DFT results

Calculations on AlTaSe4 (space group I41md) with DFT (r2SCAN) yield a cell volume (Z = 4) of 558.5 Å³.

With PET-OMAD-S (machine-learned potential), we obtain for ZrVN (space group P4/nmm) a unit cell volume of 74.92 Å³ and a number of formula units Z of 2.

With PET-OMat-S (machine-learned potential), we obtain for CoPt₂ (space group I4₁/amd) a unit cell volume of 342.3 Å³ and a number of formula units Z of 8.

Calculations on Hf₂PtSe₂S₂Te₂ (space group Cm) with rVV10 yield a cell volume V (Z = 2) of 458.1 Å³ and a volume per atom of 25.45 Å³.

Calculations on Na8Pd4TeS7 (space group Cm) with rev-vdW-DF2 yield a unit cell volume of 856.4 Å³, a number of atoms in the cell of 40 and a volume per atom of 21.41 Å³.

Calculations on TaO(BO₃) (space group Imma) with r2SCAN+rVV10 yield a cell volume V of 313.4 Å³, a number of formula units Z of 4 and a volume per atom of 13.06 Å³.

With DFT-PBEsol, we obtain for Sn₂GePb (space group P3m1) a volume of the unit cell of 131.3 Å³ and a number of formula units Z of 1.

With DFT-PBEsol, we obtain for CrCo₂ (space group I4/mmm) a conventional cell volume (6 atoms) of 61.59 Å³.

Calculations on GeSi₁₅ (space group Amm2) with GFN1-xTB (tight binding) yield a volume of the conventional unit cell of 708.3 Å³, a number of formula units Z of 2 and a volume per atom of 22.14 Å³.

Calculations on GaAl3N3As (space group Cm) with DFT (LDA) yield a unit cell volume (16 atoms) of 207.9 Å³.

Calculations on RuCoSi₄ (space group R-3m) with DFT-PBE yield a cell volume V (hexagonal axes) of 251.3 Å³, a number of atoms in the cell of 18 and a volume per atom of 13.96 Å³.

With OFR2, we obtain for pyrite-type silicon diphosphide a volume of the unit cell (12 atoms) of 187.3 Å³.